Calculated properties

| crystal | space group | functional | vibrational entropy S_vib at T = 50 K [J/(mol K)] | vibrational entropy S_vib at T = 100 K [J/(mol K)] | vibrational entropy S_vib at T = 200 K [J/(mol K)] | vibrational entropy S_vib at T = 298 K [J/(mol K)] | vibrational entropy S_vib at T = 600 K [J/(mol K)] | vibrational entropy S_vib at T = 1000 K [J/(mol K)] |
|---|---|---|---|---|---|---|---|---|
| Ca3FeN3 | P63/m | DFT (r2SCAN) | 6.3 | 33.6 | 98.7 | 151.9 | 261.1 | 347.2 |
| MgSnTeO6 | P-31c, no. 163 | DFT (r2SCAN) | 4.5 | 25.2 | 81.9 | 137.7 | 267.3 | 375.3 |
| CaAl2Se4 | Cccm, no. 66 | r²SCAN+rVV10 | 28.0 | 82.6 | 170.1 | 231.0 | 347.2 | 435.4 |
| ZrNb3O6 | R-3 | DFT (r2SCAN) | 7 | 33 | 107 | 176 | 326 | 448 |
| ordered Mg0.5Cd0.5Te | Pm, no. 6 | r²SCAN+rVV10 | 17.8 | 38.6 | 67.4 | 86.2 | 120.2 | 145.6 |
| AgCuZnGeTe4 | I-4, no. 82 | r²SCAN+rVV10 | 63.2 | 147.2 | 265.6 | 340.8 | 478.4 | 579.2 |
| BaDyFe4O7 | P1, no. 1 | r²SCAN+U | 35 | 104 | 229 | 328 | 530 | 690 |
| Mg6Sn2Ge | Immm | DFT (r2SCAN) | 25.2 | 90.9 | 207.9 | 288.9 | 441.0 | 554.4 |
| Ho6RhBi2 | P-62m | r²SCAN+rVV10 | 86.4 | 203.4 | 347.4 | 434.7 | 590.4 | 704.7 |
| Cs2CaThTe4 | P2/m, no. 10 | r²SCAN+rVV10 | 85.6 | 188.8 | 316.0 | 393.6 | 532.0 | 633.6 |
| ScAsO3 | C2/c, no. 15 | DFT (r2SCAN) | 5.5 | 22.5 | 61.5 | 96.0 | 171.0 | 231.5 |
| LaPtGe | I41md | DFT (r2SCAN) | 23.1 | 57.3 | 102.6 | 131.1 | 182.7 | 220.8 |
| HfAuAl | F-43m, no. 216 | DFT (r2SCAN) | 10.5 | 34.2 | 73.2 | 100.2 | 150.9 | 188.7 |
| Ti3SiO | Cmcm, no. 63 | DFT (r2SCAN) | 2.5 | 16.0 | 58.5 | 96.0 | 174.5 | 236.0 |
| Ru3IrO8 | Immm, no. 71 | DFT (r2SCAN) | 6 | 31 | 103 | 176 | 348 | 491 |
| BiSF | Pnma, no. 62 | r²SCAN+rVV10 | 15.6 | 38.4 | 77.1 | 103.8 | 154.2 | 192.0 |
| hexagonal ZrO | - | DFT (r2SCAN) | 1.0 | 6.8 | 22.6 | 37.0 | 67.8 | 92.2 |
| double perovskite LiNd2IrO6 | - | DFT (r2SCAN) | 17 | 56 | 139 | 211 | 363 | 486 |
| Ti2CN | P4/mmm | DFT (r2SCAN) | 0.8 | 7.2 | 30.4 | 54.8 | 112.0 | 160.0 |
| Cs3(B12H12)I | R-3m, no. 166 | DFT (r2SCAN) | 101 | 190 | 302 | 400 | 678 | 955 |
| Sr2CuO2Cl2 | I4/mmm, no. 139 | DFT (r2SCAN) | 14.7 | 59.5 | 142.1 | 202.3 | 317.1 | 404.6 |
| MnPSe4 | C2/m | r²SCAN+rVV10 | 18.0 | 61.8 | 139.2 | 193.2 | 293.4 | 369.0 |
| Sr2AlGeP | P2_1/m, no. 11 | r²SCAN+rVV10 | 22.5 | 65.0 | 131.0 | 175.5 | 259.5 | 322.5 |
| ZnSnSbP | I2_12_12_1, no. 24 | r²SCAN+rVV10 | 20.8 | 53.6 | 106.4 | 142.0 | 209.2 | 259.6 |